Calculated properties

[r2SCAN] orthorhombic TiIn₂Sn in Pmma: cell volume = 179.9 Å³, number of formula units Z = 2
[r2SCAN] rhombohedral In₂B₅Sb₇ in R3m: volume of the conventional unit cell (hexagonal axes, 42 atoms) = 926.6 Å³
[r2SCAN] monoclinic MgZnAl₂Sb₂Te₂ in P2₁: volume of the conventional unit cell = 484.3 Å³, number of formula units Z = 2, volume per atom = 30.27 Å³
[PBE] tetragonal Sr₂ZrTiO₆ in I4/m: unit cell volume = 266.5 Å³, number of formula units Z = 2
[r2SCAN] monoclinic Sr₆Y₂Al₄O₁₅ in P2/c: cell volume V = 774.4 Å³, number of atoms in the cell = 54
[SevenNet-0 (machine-learned potential)] antiperovskite Mn₃InC in Pm3̄m: conventional cell volume = 61.57 Å³, number of atoms in the cell = 5
[r2SCAN] tetragonal Ca₂Pd₂Ge in P4/mbm: unit cell volume (10 atoms) = 209.4 Å³
[AM05] CsRbH4P2O8 in Pm: unit cell volume = 224.6 Å³, number of formula units Z = 1, volume per atom = 14.04 Å³
[vdW-DF3-opt2] tetragonal Na₂Al₂GeSb in P4mm: volume of the conventional unit cell = 143.1 Å³, number of atoms in the cell = 6, volume per atom = 23.85 Å³
[vdW-DF-C09] orthorhombic Ti₂TaMo₃ in Cmmm: conventional cell volume = 189.6 Å³, number of atoms in the cell = 12, volume per atom = 15.80 Å³
[optB86b-vdW] PdSeS in P212121: conventional cell volume (Z = 4) = 244.7 Å³
[PBE+D3] defect chalcopyrite ZnGa₂Se₄: conventional cell volume (Z = 2) = 331.9 Å³
[PET-MAD-S 1.6 (machine-learned potential)] GaAlNAs in P3m1: volume of the unit cell (4 atoms) = 64.25 Å³, volume per atom = 16.06 Å³
[SevenNet-0 (machine-learned potential)] tetragonal Ba₃SrZr₂Sn₂O₁₂ in I4mm: unit cell volume = 595.5 Å³, number of atoms in the cell = 40, volume per atom = 14.89 Å³
[PBEsol] hexagonal Rh₃Al₅ in P6̄m2: unit cell volume (8 atoms) = 116.1 Å³, volume per atom = 14.51 Å³
[PBEsol] orthorhombic Bi₂ZnB₂O₇ in Pba2: volume of the conventional unit cell = 578.9 Å³, number of formula units Z = 4
[HSE06] triclinic ordered In₀.₂₅Ga₁.₇₅O₃ in P1̄: cell volume V (40 atoms) = 438.0 Å³
[r2SCAN] Ni2In-type SrH₂: cell volume = 83.22 Å³, number of atoms in the cell = 6
[r2SCAN] rynersonite (CaTa₂O₆): unit cell volume = 446.4 Å³, number of formula units Z = 4
[PET-OMat-S (machine-learned potential)] tetragonal Hf₂Ti₂CrN₅ in I4mm: cell volume V (Z = 2) = 209.2 Å³
[r2SCAN] orthorhombic ScRhGe in Pnma: unit cell volume = 199.7 Å³, number of atoms in the cell = 12, volume per atom = 16.64 Å³
[PBEsol] rhombohedral ScAl₂InN₄ in R3̄m: unit cell volume (hexagonal axes) = 242.2 Å³, number of formula units Z = 3
[PBEsol] orthorhombic WMoPdSi₃ in Amm2: volume of the conventional unit cell (Z = 2) = 167.3 Å³, volume per atom = 13.94 Å³
[r2SCAN] rhombohedral Zn₃In₂O₆ in R3m: volume of the conventional unit cell (hexagonal axes, Z = 3) = 419.8 Å³